DFT results

compound; symmetry; functional; result
LuCl3; C2/m; r²SCAN+rVV10; "⟨V_Bader⟩(Lu) 13.2 Å3; ⟨V_Bader⟩(Cl) 32.7 Å3"
FrNaFe2Cl8; C2/m; r²SCAN+U+rVV10; "⟨V_Bader⟩(Fr) 44.3 Å3; ⟨V_Bader⟩(Na) 9.1 Å3; ⟨V_Bader⟩(Fe) 11.2 Å3; ⟨V_Bader⟩(Cl) 34.0 Å3"
Tl3MoF7; Cm; r²SCAN+U; "⟨V_Bader⟩(Tl) 29.6 Å3; ⟨V_Bader⟩(Mo) 10.2 Å3; ⟨V_Bader⟩(F) 14.7 Å3"
LaRh6Sb4; P-6m2; r²SCAN; "⟨V_Bader⟩(La) 21.0 Å3; ⟨V_Bader⟩(Rh) 18.0 Å3; ⟨V_Bader⟩(Sb) 18.5 Å3"
AgZnGa2; C2/c; r²SCAN; "⟨V_Bader⟩(Ag) 19.1 Å3; ⟨V_Bader⟩(Zn) 14.6 Å3; ⟨V_Bader⟩(Ga) 16.9 Å3"
La2MoN3; Immm; r²SCAN; "⟨V_Bader⟩(La) 19.2 Å3; ⟨V_Bader⟩(Mo) 15.3 Å3; ⟨V_Bader⟩(N) 13.8 Å3"
LaIn2Ga2; I4/mmm; r²SCAN; "⟨V_Bader⟩(La) 25.5 Å3; ⟨V_Bader⟩(In) 24.2 Å3; ⟨V_Bader⟩(Ga) 22.4 Å3"
Cs2U3(HPO3)4(PO4)2; C2/m; r²SCAN+U; "⟨V_Bader⟩(Cs) 35.6 Å3; ⟨V_Bader⟩(U) 16.7 Å3; ⟨V_Bader⟩(H) 11.3 Å3; ⟨V_Bader⟩(P) 3.4 Å3; ⟨V_Bader⟩(O) 17.1 Å3"
MnSnOCl2; Cmcm; r²SCAN+U+rVV10; "⟨V_Bader⟩(Mn) 10.8 Å3; ⟨V_Bader⟩(Sn) 23.6 Å3; ⟨V_Bader⟩(O) 15.3 Å3; ⟨V_Bader⟩(Cl) 26.4 Å3"
BaMnF4; I4/mcm; r²SCAN+U; "⟨V_Bader⟩(Ba) 23.3 Å3; ⟨V_Bader⟩(Mn) 12.3 Å3; ⟨V_Bader⟩(F) 16.1 Å3"
CaYSc2Se4; P2/m; r²SCAN; "⟨V_Bader⟩(Ca) 13.2 Å3; ⟨V_Bader⟩(Y) 16.1 Å3; ⟨V_Bader⟩(Sc) 11.9 Å3; ⟨V_Bader⟩(Se) 31.6 Å3"
Sc2MgS; R3m; r²SCAN; "⟨V_Bader⟩(Sc) 15.9 Å3; ⟨V_Bader⟩(Mg) 31.1 Å3; ⟨V_Bader⟩(S) 24.4 Å3"